{"compound": "tetragonal Rh4RaGe3", "space_group": "P4/mmm", "method": "DFT-r2SCAN", "unit cell volume (Z = 1) [Å³]": 156.9}
{"compound": "monoclinic Ga2Fe2La2C", "space_group": "C2/m", "method": "DFT-r2SCAN", "unit cell volume (Z = 2) [Å³]": 270.1, "volume per atom [Å³]": 19.29}
{"compound": "RhSn2", "space_group": "I4/mcm", "method": "PET-OMat-S (machine-learned potential)", "unit cell volume [Å³]": 242.8, "number of atoms in the cell": 12}
{"compound": "trigonal Nb2CrLi2S6", "space_group": "P-3m1", "method": "r²SCAN+rVV10", "unit cell volume (11 atoms) [Å³]": 182.6}
{"compound": "monoclinic NpPbCs2S4", "space_group": "P2/m", "method": "r²SCAN+rVV10", "unit cell volume (8 atoms) [Å³]": 244.7}
{"compound": "tetragonal NbTi2O3", "space_group": "P4/mmm", "method": "DFT-r2SCAN", "unit cell volume (Z = 1) [Å³]": 69.48, "volume per atom [Å³]": 11.58}
{"compound": "TiV2O4", "space_group": "Fd-3m", "method": "r²SCANh", "unit cell volume (Z = 8) [Å³]": 609.8}
{"compound": "monoclinic ordered PtPd3As0.5P0.5", "space_group": "Cm", "method": "PET-MAD-S 1.6 (machine-learned potential)", "unit cell volume [Å³]": 312.6, "number of atoms in the cell": 20}